Computed values

Compound & Space group & Method & Result \\
\hline
trigonal Zr$_2$C (dizirconium carbide) & P$\bar{3}$m1 & revTPSS & volume of the unit cell (Z = 1) 51.37 Å³ \\
Tl2PuI2Br4 & C2/m & r2SCAN+U & volume of the unit cell 695.7 Å³; number of formula units Z 2; volume per atom 38.65 Å³ \\